DFT results

| crystal | symmetry | theory | result |
|---|---|---|---|
| hafnium titanate (HfTiO₄) | P4/nmm | DFT (r2SCAN) | volume of the unit cell 119.5 Å³; number of atoms in the cell 12; volume per atom 9.962 Å³ |
| MoTiN | P4/nmm | HSEsol | volume of the unit cell 68.38 Å³; number of atoms in the cell 6 |
| ZrCu4Al8 | I4/mmm | PET-OMat-S (machine-learned potential) | volume of the unit cell (26 atoms) 384.8 Å³ |
| Ni₃Pt₃CoPd | P4̄m2 | DFT (LDA) | volume of the unit cell (Z = 1) 100.1 Å³ |